Simulation summary

* AgF6Mn in I4/mmm: r²SCAN+U splitting between the top valence band and the next same-spin band 0.29 eV
* GdScH2Cl4 in P-6m2: r²SCAN+rVV10 splitting between the top valence band and the next same-spin band 0.54 eV
* flinkite (AsH4Mn3O8): r²SCAN+U splitting between the top valence band and the next same-spin band 0.00 eV
* K2BO3 in P63/mmc: r²SCAN splitting between the top valence band and the next same-spin band 0.00 eV
* CaPdIrO6 in P-31c: r²SCAN splitting between the top valence band and the next same-spin band 0.12 eV
* F6NpRb in R-3: r²SCAN splitting between the top valence band and the next same-spin band 0.49 eV, separation of the valence-band edges of the two spin channels 2.66 eV
* AgGdS2 in P4_12_12: r²SCAN splitting between the top valence band and the next same-spin band 0.00 eV
* Br9CaMn2Rb3 in P-3m1: r²SCAN+U+rVV10 splitting between the top valence band and the next same-spin band 0.00 eV
* Cl9Cs2KMn3 in R3m: r²SCAN+U+rVV10 splitting between the top valence band and the next same-spin band 0.00 eV
* F8NpRb3 in I4/mmm: r²SCAN splitting between the top valence band and the next same-spin band 0.00 eV, separation of the valence-band edges of the two spin channels 1.68 eV
* Ba2IrO6Sr in Fm-3m: r²SCAN splitting between the top valence band and the next same-spin band 0.23 eV
* FeO4Ta in C2/m: r²SCAN+U splitting between the top valence band and the next same-spin band 0.13 eV